DFT results

We ran DFT (r2SCAN) on NaNO2 (Imm2) (+1% biaxial strain in the (010) plane, other dimensions held) (remark: doubtful) and found that its maximum first-shell Na–neighbour separation r$_{max}$ is 2.589 Å.